Simulation summary

| Crystal | Space group | Theory | Magnetic moment [μ_B/atom] |
|---|---|---|---|
| Li$_{3}$NiF$_{5}$ | P1 | r2SCAN+U | 0.00 |